ZrMoPt4 (space group Pmmm)
functional: PET-MAD-S 1.6 (machine-learned potential)
lowest optical-branch frequency at the BZ center (negative for an imaginary mode): 72.19 cm-1

amorphous Sb49In19Te32
functional: r²SCAN+rVV10
remark: a learned potential made the glass
density ρ: 6.16 g cm⁻³

ordered Ge0.5Si0.5S2 (space group I-4)
functional: DFT-HSE06
calculated minimum direct band gap: 3.78 eV

ScAgLiAl (space group F-43m)
functional: DFT-r2SCAN
cell volume per atom: 16.8 Å³/atom

Gd3SbO3 (space group C2/m)
functional: DFT-r2SCAN
RMS atomic displacement (Gd, a axis, 298 K): 0.078 angstrom
√⟨u_b²⟩ of Gd at 298 K: 0.071 angstrom
rms thermal displacement of Gd atoms parallel to c at 298 K: 0.082 angstrom
RMS atomic displacement (Sb, a axis, 298 K): 0.083 angstrom
√⟨u_b²⟩ of Sb at 298 K: 0.082 angstrom
rms thermal displacement of Sb atoms parallel to c at 298 K: 0.084 angstrom

Zr4NbC4 (101) surface (space group I4/m), outermost layer Zr, subsurface C, Zr and C
functional: DFT-r2SCAN
surface energy: 2.31 J m-2

LaNiIrGa2 (space group P4/nmm)
functional: DFT-r2SCAN
main component Vzz of the EFG tensor at La: -3.43 ×10²¹ V/m²
(Vxx − Vyy)/Vzz at the La site: 0.00
La quadrupolar coupling constant CQ (absolute value): 17.1 MHz
highest ν_NQR(La): 3.66 MHz
main component Vzz of the EFG tensor at Ni: -2.14 ×10²¹ V/m²
(Vxx − Vyy)/Vzz at the Ni site: 0.00

NiCu2Al4 (space group Cmmm)
functional: MACE-MPA-0 (machine-learned potential)
compression modulus: 128 GPa

Cu8Cr4Ge7O24 (space group P2/m)
functional: r²SCAN+U
ΔEf: -1.59 eV per atom

AcZn2VN4 (space group I-42m)
functional: DFT-r2SCAN
nearest-neighbour bond length d(V–N): 1.82 angstrom
nearest-neighbour bond length d(Zn–N): 2.09 angstrom
nearest-neighbour bond length d(Ac–N): 2.58 angstrom

ordered Mg1.25Cd0.75C (space group P-43m)
functional: DFT-r2SCAN
remark: doubtful: the cell and its end members may not have kept one structure
E_mix (ref. Mg2C and Cd2C, both Fm-3m): -26.96 meV per atom

HfIrAl (space group Pnma)
functional: DFT-r2SCAN
interband ε2 at 0.5 eV: 32
interband ε2 at 0.75 eV: 45
interband ε2 at 1 eV: 44
interband ε2 at 1.25 eV: 31
interband ε2 at 1.5 eV: 24
interband ε2 at 2 eV: 19

P-3m1 Ge2As2Te5(0001) on I41/amd CaCrO4(100)
functional: r²SCAN+rVV10 with HSE06 band edges
valence band offset (Ge2As2Te5 relative to CaCrO4): 3.30 eV
conduction band offset (Ge2As2Te5 relative to CaCrO4): 0.19 eV

Bi6SbO12 (space group R-3)
functional: DFT-r2SCAN
DOS at EF with SOC: 0.49 per eV per atom

TaMn (space group Pm-3m)
functional: DFT-PBEsol
calculated bandgap energy: 0.00 eV

La2Cu2AlGa5 (space group Amm2), +2.4% uniaxial strain along [001]
functional: r²SCAN+D3(BJ)-ATM
cell volume per atom: 19.0 Å³/atom